At the r2SCAN+rVV10 level, C13H20N2O5 (C2/c) shows a formation energy relative to the convex hull of 174 meV per atom, an atomisation energy per atom of 4.60 eV atom⁻¹ and a volumetric mass density of 1.41 g/cm^3.
According to r2SCAN+U, CoF₈NaNi₂ (Cmmm) has a formation energy relative to the convex hull of 33 meV per atom and a volumetric mass density of 4.18 g/cm^3.
According to DFT (r2SCAN), SrMg2V2O8 (I41cd) has a formation energy relative to the convex hull of 0.0 meV per atom, an atomisation energy per atom of 5.81 eV atom⁻¹ and a volumetric mass density of 3.85 g/cm^3.
At the r2SCAN+rVV10 level, In₂SnTe₄ (P-42m) shows a formation energy relative to the convex hull of 130 meV per atom, an atomisation energy per atom of 2.93 eV atom⁻¹, a volumetric mass density of 5.17 g/cm^3 and a SOC-corrected formation energy of -0.246 eV atom⁻¹.
At the DFT (r2SCAN) level, cadmium orthovanadate (Cmce) shows a formation energy relative to the convex hull of 1 meV per atom, an atomisation energy per atom of 4.75 eV atom⁻¹ and a volumetric mass density of 5.43 g/cm^3.
According to r2SCAN+rVV10, C₁₂H₁₀CdCl₂N₆S₂ (P2/c) has a formation energy relative to the convex hull of 295 meV per atom, an atomisation energy per atom of 4.74 eV atom⁻¹ and a volumetric mass density of 1.97 g/cm^3.
At the r2SCAN+rVV10 level, Br₂Cl₂Zr (P2/c) shows a formation energy relative to the convex hull of 8 meV per atom, an atomisation energy per atom of 4.18 eV atom⁻¹ and a volumetric mass density of 3.59 g/cm^3.
According to r2SCAN+U, barium cuprate (C2/m) has a formation energy relative to the convex hull of 214 meV per atom and a volumetric mass density of 4.39 g/cm^3.
At the r2SCAN+rVV10 level, Br₆CeLi₂ (P-31c) shows a formation energy relative to the convex hull of 0.0 meV per atom, an atomisation energy per atom of 3.58 eV atom⁻¹ and a volumetric mass density of 4.14 g/cm^3.
At the DFT (r2SCAN) level, O₉S₂Sb₂ (P4₁2₁2) shows a formation energy relative to the convex hull of 0.0 meV per atom, an atomisation energy per atom of 4.22 eV atom⁻¹, a volumetric mass density of 3.90 g/cm^3 and a SOC-corrected formation energy of -1.402 eV atom⁻¹.
At the DFT (r2SCAN) level, AuO₆Tm₃ (P-1) (remark: 4f levels left out) shows a formation energy relative to the convex hull of 0.0 meV per atom, a volumetric mass density of 10.31 g/cm^3 and a SOC-corrected formation energy of -3.094 eV atom⁻¹.
At the r2SCAN+rVV10 level, CaFr₂Te₂ (Ibam) shows a formation energy relative to the convex hull of 43 meV per atom, a volumetric mass density of 4.86 g/cm^3 and a SOC-corrected formation energy of -1.435 eV atom⁻¹.